Calculated properties

Calculations on Hf2Pd2Au (space group Cmcm) with r2SCAN yield a volume per atom of 17.9 Å^3/atom.
Calculations on CoSb2F8 (space group C2/m) with r²SCAN+U+rVV10 yield a Curie–Weiss θ of -0.80 K.
With PBEsol, we obtain for CaAgNi4 (space group I-4m2) a Debye characteristic temperature from elastic data of 402.9 K.
Calculations on electrons in the conduction band of C12H8O14Sr2 (space group P-1) with r²SCAN with spin–orbit coupling (remark: The electrons are so heavy that they may hop rather than move in bands, which the calculation assumes) yield a (PF/τ)_max (300 K) of 5.6 ×10¹⁰ W/(m K² s), a (PF/τ)_max (600 K) of 3.9 ×10¹⁰ W/(m K² s) and a (PF/τ)_max (900 K) of 2.8 ×10¹⁰ W/(m K² s).
Calculations on silicon incorporated on the carbon sublattice in Y6C2PS3 (space group C2/m) (sublattice concentration 1/6) with TASK yield an electronic DOS in a window of about ±0.4 eV centered on the Fermi energy of 0.153 states/eV per atom.
With r2SCAN, we obtain for Fe5Co4 (space group I4/mmm) a bulk modulus of 199 GPa.
Calculations on Gd2GeCl2 (space group P-3m1) (temperature: 600 K) with r²SCAN+rVV10 yield a median speed of the phonons responsible for heat conduction along the easiest heat-flow direction of 1.7 km s⁻¹ and a median phonon lifetime (heat-carrying modes, κ_max direction) of 7.9 ps.
Calculations on ScGa3Al3N7 (space group Cm) with HSE06 yield a theoretical lowest direct band-gap energy E_dir of 4.133 eV.
Calculations on Cu4Zn3 (space group I4/mmm) with r2SCAN yield a real part of the dielectric function at 633 nm of -15 and an imaginary dielectric function ε_2(633 nm) of 3.4.
With rVV10, we obtain for a two-dimensional crystal of BSe (bilayer, one layer rotated by 180°, Se directly above B) an interlayer binding energy E_b of the two sheets of 0.345 J m-2.
Calculations on CoNiFe (space group Imm2) with HSE06 yield a theoretical E_g of 0.00 eV.
With r2SCAN, we obtain for ZnAl2SiN4 (space group Pm) a lowest zone-center optical phonon frequency (negative if imaginary) of 160.7 1/cm.